Computed values

r²SCAN predicts that Sc6Ni5 (Immm) (remark: metallic, and in good metals electrons carry most of the heat) has a bulk over shear modulus of 2.47, a longitudinal sound speed of 5.48 km/s, a transverse sound speed of 2.81 km/s, a mean sound speed of 3.15 km/s, a Debye temperature of 366 K and a minimum lattice thermal conductivity of 0.94 W/(m K).
GGA-PBEsol predicts that AgGeLaMgSi (C222_1) has a bulk modulus of 80 GPa.
r²SCAN predicts that CoNiPtSi3 (Pmm2) (+0.5% biaxial strain in the (100) plane) has a lattice constant a of 3.693 Å, a lattice constant b of 3.815 Å, a lattice constant c of 5.757 Å, a density of 8.127 g/cm³, a mean distance to the nearest neighbour of 2.321 Å and a shortest distance from Ni to its first shell of neighbours of 2.273 Å.
HSE gives ordered Lu2In0.5Ga0.5N (P-6m2) a lowest optical phonon at the zone centre (negative if imaginary) of 45.32 cm⁻¹.
GGA-PBEsol gives Co4Fe3Pt (P4/mmm) a volume of 11.5 Å³/atom.
r2SCAN+rVV10 with HSE06 band edges predicts that the GeS/SnSe2 vdW heterojunction has an electron barrier from the lower sheet into the upper of 1.78 eV.
r2SCAN+rVV10 predicts that NbSi2 (10-11) with a TaSi2 (10-11) overlayer has a shortest distance across of 2.55 Å and a contact potential of -0.434 eV.
r2SCAN with HSE06 band edges gives Nb(Ti) in O20Sn9Ti (C2/m) (remark: further charges may be stable; Its formation energy is below zero at every Fermi level, so either the crystal takes up this defect in bulk, or a competing phase that would limit it isn't listed) an emission width at 300 K (hole capture at charge 0) of 0.60 eV.
r2SCAN+rVV10 with HSE06 band edges predicts that Fd-3m Bi2Sn2O7(110) on F-43m ZnS(110) has a valence offset (film less substrate) of -1.10 eV.
G₀W₀@r2SCAN gives BaBS3 (P21/c) a calculated excess of the least direct gap over the band gap by G0W0, before the exciton of 0.10 eV.
r²SCAN predicts that Bi4Ca2Rh3 (Fmmm) has a field gradient Vzz (Ca) of 2.89 ×10²¹ V/m², a field gradient's asymmetry (Ca) of 0.28, a quadrupole coupling size (Ca) of 2.85 MHz, a highest NQR line (Ca) of 0.605 MHz, a field gradient Vzz (Bi) of -47.1 ×10²¹ V/m² and a field gradient's asymmetry (Bi) of 0.17.
r2SCAN+U gives Fe4OF6 (P42/nmc) an electron density of states mass of 0.49 m_e, an effective density of conduction states at 300 K of 8.7e+18 per cm³, a distance to the next conduction band of its spin of 0.60 eV, a hole density of states mass of 36 m_e, an effective density of valence states at 300 K of 5.3e+21 per cm³ and a distance to the next valence band of its spin of 0.00 eV.
r²SCAN gives Al2MnZn (I4/mmm) a volume of 14.1 Å³/atom.
HSE06 + spin-orbit coupling predicts that hole transport in GaS (P-6m2) has a Seebeck coefficient at 600 K (doping 1e+18 per cm³) of 577 μV/K, a Seebeck coefficient at 600 K (doping 1e+19 per cm³) of 379 μV/K and a Seebeck coefficient at 600 K (doping 1e+20 per cm³) of 187 μV/K.
GGA-PBEsol predicts that SrPbSn2O6 (R3) has a lowest optical phonon at the zone centre (negative if imaginary) of 88.72 cm⁻¹, a mean electronic relative permittivity of 4.781, a long-wavelength refractive index (mean over directions) of 2.187 and a birefringence (extraordinary less ordinary index) of -0.013.
r²SCAN predicts that Au3O6Sc (P-1) (at 300 K) has a frequency below which heat is carried (50%) of 59 cm-1 and a frequency below which heat is carried (90%) of 152 cm-1.